When TiGa3 (001) (I4/mmm)/YSi2 (001) (I41/amd) is calculated with r2SCAN+rVV10, the interfacial work of separation is 2.36 J m-2, the shortest film–substrate distance is 2.39 Å and the work function of TiGa3 minus that of YSi2 is -0.16 eV.
We ran DFT (PBEsol) on the (110) W5Ir4Ni surface (P4/mmm, tetragonal) (t_film = 7.7 Å) and found that its surface energy σ is 3.7 J m-2.
When CsNa2F3 (Immm, orthorhombic) is calculated with DFT (r2SCAN), the ΔEf is -2.9 eV atom⁻¹.
We ran DFT (PBEsol) on the (010) Al6PAs5 surface (Cm, monoclinic) (t_film = 12.0 Å) and found that its surface IP is 5.4 eV.
We ran DFT (r2SCAN) on LiSr2ScSi2 (Ibam, orthorhombic) and found that its average QTAIM atomic volume of Li is 3.9 Å3, its average QTAIM atomic volume of Sr is 22.4 Å3, its average QTAIM atomic volume of Sc is 13.0 Å3 and its average QTAIM atomic volume of Si is 47.5 Å3.
We ran r2SCAN + SOC on K3Nb3O6(BO3)2 (P31m, trigonal) and found that its spin splitting of the valence band is 0.00 meV and its magnitude of the conduction-band spin splitting is 0.00 meV.
When a neutral Rh-on-Ag antisite in Rh2AgSe4 (I41/amd) (28-atom cell, from the pure elements) is calculated with DFT (r2SCAN), the ΔEf is 0.0 eV.
When Cu(111) on Nb2C(01−12) (anti-CdI2 structure) is calculated with r2SCAN+rVV10, the interfacial work of separation is 3.25 J m-2, the Wad (capped at 2γ_metal) is 3.25 J m-2, the Young's contact angle is 41 deg and the film–substrate separation is 1.85 Å.